- monoclinic Sr$_8$ZnGa$_2$ [#12]: r2SCAN EFG asymmetry (Zn) 0.91, electric field gradient V$_{zz}$ at Ga -4.48 ×10²¹ V/m², EFG asymmetry (Ga) 0.74, magnitude of C$_Q$(Ga) 18.5 MHz, highest NQR transition frequency for Ga 10.1 MHz
- cubic C$_{14}$H$_{24}$Cl$_{12}$MnN$_8$Nb$_6$ [#225]: r2SCAN+rVV10 EFG asymmetry (H) 0.09, magnitude of C$_Q$(H) 0.189 MHz, highest NQR transition frequency for H 0.146 MHz, electric field gradient V$_{zz}$ at Cl -8.00 ×10²¹ V/m², EFG asymmetry (Cl) 0.49, magnitude of C$_Q$(Cl) 15.8 MHz
- rhombohedral Rb$_2$Ag$_2$HgCl$_6$ [#166]: r2SCAN+rVV10 EFG asymmetry (Rb) 0.00, electric field gradient V$_{zz}$ at Ag 20.3 ×10²¹ V/m², EFG asymmetry (Ag) 0.00
- Ba4SrSb3O12 [Im-3m]: r2SCAN EFG asymmetry (Sb) 0.00, magnitude of C$_Q$(Sb) 373 MHz, highest NQR transition frequency for Sb 112 MHz
- tetragonal MoPd$_3$Pt$_{12}$ [#123]: r2SCAN EFG asymmetry (Mo) 0.00
- LaPd4Si12 [Im-3]: r2SCAN EFG asymmetry (Si) 0.54
- tetragonal SrPt$_2$B$_2$C [#139]: r2SCAN EFG asymmetry (C) 0.00
- trigonal ordered K$_{0.5}$Li$_{0.5}$InI$_4$ [#147]: r2SCAN+rVV10 EFG asymmetry (In) 0.00, magnitude of C$_Q$(In) 6.75 MHz, highest NQR transition frequency for In 1.12 MHz